Compound; Space group; experiment; Method; Result
Rb3CeU2O9; P3m1; -; r²SCAN+U; "hull distance 33 meV per atom; ρ 6.83 g/cm^3"
K2Cr2TiSe6; C2/m; -; r²SCAN+rVV10; "hull distance 0.0 meV per atom; E_coh 3.96 eV atom⁻¹; ρ 4.31 g/cm^3"
C15H14O4; P-1; -; r²SCAN+rVV10; "hull distance 164 meV per atom; E_coh 5.12 eV atom⁻¹; ρ 1.39 g/cm^3"
Na3Mg2SbS6; C2/m; -; DFT-r2SCAN; "hull distance 0.0 meV per atom; E_coh 3.44 eV atom⁻¹; ρ 2.97 g/cm^3; formation energy E_f calculated with spin–orbit coupling (SOC) -1.196 eV atom⁻¹"
KLiAgI3; P21/m; -; r²SCAN+rVV10; "hull distance 34 meV per atom; E_coh 2.76 eV atom⁻¹; ρ 4.36 g/cm^3; formation energy E_f calculated with spin–orbit coupling (SOC) -1.062 eV atom⁻¹"
BaGa2UBr8; P2/m; -; r²SCAN+U; "hull distance 134 meV per atom; ρ 4.09 g/cm^3"
Ag4IBr3; Pmn21; -; r²SCAN+rVV10; "hull distance 61 meV per atom; E_coh 2.66 eV atom⁻¹; ρ 5.38 g/cm^3; formation energy E_f calculated with spin–orbit coupling (SOC) -0.325 eV atom⁻¹"
Sr4HfO6; R-3c; -; DFT-r2SCAN; "hull distance 66 meV per atom; E_coh 6.00 eV atom⁻¹; ρ 6.02 g/cm^3; formation energy E_f calculated with spin–orbit coupling (SOC) -3.216 eV atom⁻¹"
orthorhombic gadolinium molybdate; -; Gd2Mo3O12 (phase not stated): density = 4.58 g/cm³ (single crystal); DFT-r2SCAN; "hull distance 9 meV per atom; E_coh 6.16 eV atom⁻¹; ρ 4.53 g/cm^3"
AuCr2HS4; P-6m2; -; DFT-r2SCAN; "hull distance 26 meV per atom; E_coh 3.79 eV atom⁻¹; ρ 5.08 g/cm^3; formation energy E_f calculated with spin–orbit coupling (SOC) -0.713 eV atom⁻¹"
Cs2LiInBi2; Ibam; -; r²SCAN+rVV10; "hull distance 0.0 meV per atom; E_coh 2.40 eV atom⁻¹; ρ 5.85 g/cm^3; formation energy E_f calculated with spin–orbit coupling (SOC) -0.570 eV atom⁻¹"
Rb3NpF7; Cm; -; DFT-r2SCAN; "hull distance 0.0 meV per atom; E_coh 4.66 eV atom⁻¹; ρ 4.42 g/cm^3; formation energy E_f calculated with spin–orbit coupling (SOC) -3.500 eV atom⁻¹"
SrInGaF6; P312; -; DFT-r2SCAN; "hull distance 114 meV per atom; E_coh 4.40 eV atom⁻¹; ρ 3.91 g/cm^3"
Cs4La3NpS8; R-3m; -; r²SCAN+rVV10; "hull distance 2 meV per atom; E_coh 4.96 eV atom⁻¹; ρ 4.70 g/cm^3; formation energy E_f calculated with spin–orbit coupling (SOC) -2.110 eV atom⁻¹"
C12H12N2Te2; P-1; -; r²SCAN+rVV10; "hull distance 209 meV per atom; E_coh 4.79 eV atom⁻¹; ρ 2.33 g/cm^3; formation energy E_f calculated with spin–orbit coupling (SOC) 0.036 eV atom⁻¹"
AgCuCrF6; C2/c; -; r²SCAN+U; "hull distance 32 meV per atom; ρ 4.57 g/cm^3"